Simulation summary

DFT (r2SCAN) predicts that calcium pyrovanadate (No. 12) has a V–O nearest-neighbor distance of 1.69 Å and a Ca–O nearest-neighbor distance of 2.34 Å.
DFT (r2SCAN) predicts that CsRbCeF6 (P-31c) has a Ce–F nearest-neighbor distance of 2.17 Å, a Rb–F nearest-neighbor distance of 2.82 Å and a Cs–F nearest-neighbor distance of 3.02 Å.
DFT (r2SCAN) gives Sc3Ni3Ga (No. 63) a first-neighbor distance r(Ni–Ni) of 2.33 Å, a Ni–Ga nearest-neighbor distance of 2.45 Å and a Sc–Ni nearest-neighbor distance of 2.60 Å.
DFT (r2SCAN) gives TaFeIrZn (F-43m) a Fe–Zn nearest-neighbor distance of 2.65 Å, a Ta–Fe nearest-neighbor distance of 2.65 Å and a Ta–Ir nearest-neighbor distance of 2.65 Å.
DFT (r2SCAN) predicts that Zr2RhGa (No. 11) has a Rh–Ga nearest-neighbor distance of 2.70 Å and a Zr–Rh nearest-neighbor distance of 2.73 Å.
DFT (r2SCAN) gives VPt6Zn (No. 123) a first-neighbor distance r(Pt–Pt) of 2.73 Å, a V–Pt nearest-neighbor distance of 2.73 Å and a Pt–Zn nearest-neighbor distance of 2.75 Å.
r²SCAN+U gives Rb2VF4 (No. 139) a V–F nearest-neighbor distance of 2.09 Å and a Rb–F nearest-neighbor distance of 2.80 Å.
r²SCAN+rVV10 predicts that SrCa2SnN (P4/mmm) has a Ca–N nearest-neighbor distance of 2.44 Å, a Sr–N nearest-neighbor distance of 2.61 Å and a Sr–Sn nearest-neighbor distance of 3.45 Å.